Computed values

Crystal	Space group	Case	Method	Result
KPdPS$_4$	P4$_2$/mnm	(112) slab, top layer a half layer of P, then S	r2SCAN+rVV10	occupied surface-state level above the bulk VBM 0.94 eV; bulk CBM minus lowest unoccupied surface-state energy 0.12 eV; isotropic part of the surface stress tensor (positive for tension) 0.0 N/m
BaMnS$_2$ (barium manganese sulfide)	Cmcm	(100) slab, top layer BaMnS$_2$, then BaMnS$_2$	r2SCAN+rVV10	occupied surface-state level above the bulk VBM 0.16 eV; isotropic part of the surface stress tensor (positive for tension) 0.2 N/m
Ca$_2$TiO$_4$ (calcium titanium oxide)	I4/mmm	(103) slab, top layer a half layer of O, then Ca	DFT (r2SCAN)	occupied surface-state level above the bulk VBM 0.62 eV; isotropic part of the surface stress tensor (positive for tension) -0.1 N/m
Ca3ZnO4	P4/mmm	(111) surface, ending in CaO over CaO and ZnO and, on the other side, ending in CaO over ZnO	DFT (r2SCAN)	occupied surface-state level above the bulk VBM 0.40 eV; half the trace of the mean surface stress tensor (tensile positive) 0.2 N/m
ramanite-(Rb) (RbB$_5$O$_6$(OH)$_4$·2H$_2$O)	-	(100) slab, top layer H, then O, O (out of O$_2$H), OH (out of O$_2$H), B, B and O	r2SCAN+rVV10	occupied surface-state level above the bulk VBM 0.14 eV; isotropic part of the surface stress tensor (positive for tension) 0.0 N/m
magnesium nitride	R$\bar{3}$c	(10$\bar{1}$1) slab, top layer Mg, then N, Mg and N	DFT (r2SCAN)	occupied surface-state level above the bulk VBM 0.10 eV; bulk CBM minus lowest unoccupied surface-state energy 0.71 eV; isotropic part of the surface stress tensor (positive for tension) -0.7 N/m
Mg$_3$IrO$_6$ (magnesium iridium oxide)	R$\bar{3}$	(11$\bar{2}$0) slab, top layer a half layer of Mg, then O	DFT (r2SCAN)	occupied surface-state level above the bulk VBM 0.33 eV; isotropic part of the surface stress tensor (positive for tension) -0.3 N/m
indium manganite	P6$_3$/mmc	(10$\bar{1}$0) slab, top layer MnO$_2$, then In$_2$O$_2$	r2SCAN+U	occupied surface-state level above the bulk VBM 0.19 eV; isotropic part of the surface stress tensor (positive for tension) 1.0 N/m
Ba$_2$Bi$_2$O$_2$S$_3$	C2/m	(010) slab, top layer Ba$_2$Bi$_2$O$_2$S$_3$, then Ba$_2$Bi$_2$O$_2$S$_3$	r2SCAN+rVV10	occupied surface-state level above the bulk VBM 0.49 eV; bulk CBM minus lowest unoccupied surface-state energy 0.55 eV; isotropic part of the surface stress tensor (positive for tension) 0.2 N/m
TlIn$_3$S$_5$ (thallium indium sulfide)	C2/m	(010) slab, top layer TlIn$_3$S$_5$, then TlIn$_3$S$_5$	DFT (r2SCAN)	occupied surface-state level above the bulk VBM 0.37 eV; isotropic part of the surface stress tensor (positive for tension) -0.2 N/m
2H-BaNiO3	P63/mmc	(10-10) surface, ending in Ba over O	r2SCAN+U	occupied surface-state level above the bulk VBM 0.16 eV; isotropic part of the surface stress tensor (positive for tension) 1.2 N/m
Ga$_3$AlSb$_4$ (gallium aluminum antimonide)	P$\bar{4}$3m	(210) slab, top layer a half layer of Ga, then 2 Sb	r2SCAN+rVV10	occupied surface-state level above the bulk VBM 0.30 eV; bulk CBM minus lowest unoccupied surface-state energy 0.18 eV; isotropic part of the surface stress tensor (positive for tension) 1.1 N/m
Zn$_3$InAlO$_6$ (zinc indium aluminum oxide)	R3m	(11$\bar{2}$0) slab, top layer Zn$_3$InAlO$_6$, then Zn$_3$InAlO$_6$	DFT (r2SCAN)	occupied surface-state level above the bulk VBM 0.26 eV; bulk CBM minus lowest unoccupied surface-state energy 0.13 eV; isotropic part of the surface stress tensor (positive for tension) 0.6 N/m
CaAsO$_3$	P$\bar{1}$	(001) slab, top layer O (out of AsO$_2$), then AsO (out of AsO$_2$) and As	DFT (r2SCAN)	occupied surface-state level above the bulk VBM 0.17 eV; isotropic part of the surface stress tensor (positive for tension) 0.3 N/m
wolframite-type scandium tantalate	-	(001) slab, top layer O, then O and ScTa	DFT (r2SCAN)	occupied surface-state level above the bulk VBM 0.54 eV; bulk CBM minus lowest unoccupied surface-state energy 0.30 eV; isotropic part of the surface stress tensor (positive for tension) 0.8 N/m
BaAl2Si2O8	P-3	(10-11) surface, ending in AlO over O	DFT (r2SCAN)	occupied surface-state level above the bulk VBM 1.25 eV; isotropic part of the surface stress tensor (positive for tension) 1.3 N/m
Cs$_3$BiO$_3$ (cesium bismuth oxide)	P2$_1$3	(100) slab, top layer O, then Cs, BiO and Cs$_2$O	r2SCAN+rVV10	occupied surface-state level above the bulk VBM 0.56 eV; bulk CBM minus lowest unoccupied surface-state energy 0.54 eV; isotropic part of the surface stress tensor (positive for tension) 0.2 N/m
In$_3$Al$_5$O$_{12}$ (indium aluminum oxide)	Ia$\bar{3}$d	(110) slab, top layer a half layer of Al, then O	DFT (r2SCAN)	occupied surface-state level above the bulk VBM 1.35 eV; isotropic part of the surface stress tensor (positive for tension) -0.4 N/m
KB$_5$O$_7$(OH)$_2$·H$_2$O	P2$_1$/c	(001) slab, top layer H, then O (out of B$_2$O), O$_2$H (out of O$_3$H), a half layer of O, O (out of O$_3$H), B, B (out of BO), 2 B and O	r2SCAN+rVV10	occupied surface-state level above the bulk VBM 0.43 eV; bulk CBM minus lowest unoccupied surface-state energy 0.18 eV; isotropic part of the surface stress tensor (positive for tension) 0.1 N/m
BaSrSnSe$_4$ (barium strontium tin selenide)	Ama2	(100) slab, top layer a half layer of Ba, then Se	r2SCAN+rVV10	occupied surface-state level above the bulk VBM 0.35 eV; isotropic part of the surface stress tensor (positive for tension) 0.1 N/m